Computed values

r2SCAN with HSE06 band edges run on K4B10O19H4 (C2/c, #15), Be incorporated on the B sublattice (Be_{B}), Wyckoff site 8f, x = 0.04, y = 0.34, z = 0.83 (remark: further charges may be stable) finished: zero-phonon transition energy for electron capture by the q = 0 defect = 5.23 eV, mean phonon energy Eph for capture of an electron by the 0 charge state = 125 meV, luminescence band maximum for radiative capture of an electron by the defect with charge 0 = 3.64 eV, full width at half maximum of the emission band at 300 K for electron capture at charge 0 = 1.06 eV
r2SCAN+rVV10 run on glassy Si0.56Y0.31B0.13O1.78 (remark: a learned potential made the glass) finished: ρ = 3.28 g/cc